Computed values

crystal & space group & case & theory & result \\
\hline
Pd7Al & Fm-3m & - & DFT-r2SCAN & modulus of rigidity (G) 50.4 GPa; E 139 GPa; lateral contraction ratio ν 0.38; density 10.9 g/cc; bulk modulus of elasticity 186 GPa; universal anisotropy 1.3 \\
Li2Nd2Si3 & Cmcm & - & DFT-r2SCAN & reflectance dip wavelength 470 nm; reflectance at the local minimum of the reflection spectrum 44 % \\
Hg₄Zn₂S₃Se₃ & P3m1 & - & PBEsol+U & atomic volume 25 Å^3/atom \\
Sc₄SnGeN & Cmcm & - & PET-MAD-S 1.6 (machine-learned potential) & Hill-averaged shear modulus GH 56.70 GPa; E_Hill 140.5 GPa; maximum zone-centre vibrational frequency of the computational cell 561.9 cm^-1; excess enthalpy over a mechanical mixture of I4/mmm Sc₄Sn₂N and I4/mmm Sc₄Ge₂N 19.15 meV atom⁻¹; VRH Poisson's ratio 0.239; vL (polycrystal) 5.907 km/s \\
V₁₄MoIr & P4/mmm & - & DFT-r2SCAN & mean Bader effective charge QB of V 0.24 e; mean Bader effective charge QB of Mo -1.11 e; mean Bader effective charge QB of Ir -2.28 e \\
Ti₃VPt₁₂ & P4/mmm & - & DFT-r2SCAN & E_form -0.8 eV/atom \\
Ca₃P₂ & C2/m & temperature: 600 K & r2SCAN+rVV10 & lattice contribution to the thermal conductivity 1.5 W/(m·K); κ_lat without phonon-isotope scattering 1.5 W/(m·K); lattice thermal conductivity κL for 100 nm grains 1.3 W/(m·K); lattice component of thermal diffusivity 0.98 mm²/s; constant-volume volumetric heat capacity ρc_v 1.51 MJ/(m³ K); heat-capacity-weighted anharmonic linewidth (% of frequency) 6.3 \\
Co₂ZnAl & Fm3̄m & double counting: fixed, kelvin: 600 & PBEsol+DMFT at 600 K with a fixed double counting & proportion of states on the magnetic ions at the poorer edge of the DMFT band gap, defined as 0 if the gap is absent or set by a broad band 0.00 % \\
InRuSbO₆ & P4₂nm & - & DFT-r2SCAN & elastic tensor component C11 264 GPa; elastic tensor component C12 186 GPa; elastic tensor component C13 157 GPa; elastic tensor component C33 446 GPa; elastic tensor component C44 99.1 GPa; elastic tensor component C66 200 GPa \\
Sr₃Pd₂Cu₂Ge₄ & Immm & - & DFT-r2SCAN & magnitude of e²qQ/h at the Cu site 30.7 MHz; highest zero-field quadrupole resonance frequency of the Cu nuclei 16.1 MHz \\
CuSn2GaO4 & C2/m & +1% uniaxial strain along [001] & DFT-r2SCAN & E_strain 0.736 meV atom⁻¹; stress along the uniaxial loading direction (positive for tension) 1.669 GPa \\
FrAsP₂O₈ & P3̄ & - & DFT-r2SCAN & average atomic basin volume of francium from Bader analysis 41.8 Å^3; average atomic basin volume of arsenic from Bader analysis 5.5 Å^3; average atomic basin volume of phosphorus from Bader analysis 2.9 Å^3; average atomic basin volume of oxygen from Bader analysis 15.1 Å^3 \\